First-principles data

compound & theory & result \\
\hline
Pm-3m KMgH3(110) on Fd-3m ZnGa2O4(110) & r2SCAN+rVV10 & work of separation per unit area 2.10 J m⁻²; closest atomic contact across the interface 1.64 angstrom; interface dipole Δ -2.07 eV \\
Cmcm CsCuO(110) on P63/mmc CuAlO2(11-20) & r2SCAN+rVV10 & work of separation per unit area 0.33 J m⁻²; closest atomic contact across the interface 3.01 angstrom; interface dipole Δ -0.85 eV \\
F-43m ZnTe(110) on I-42d AgInSe2(110) & r2SCAN+rVV10 & work of separation per unit interface area 0.89 J m⁻²; minimum atom–atom separation across the interface 2.41 angstrom; interface dipole Δ -0.19 eV \\
P21/c Ba2TiO4(10-1) on F-43m TaRuSb(110) & r2SCAN+rVV10 & work of separation per unit area 1.71 J m⁻²; closest atomic contact across the interface 1.92 angstrom; interface dipole Δ -2.43 eV \\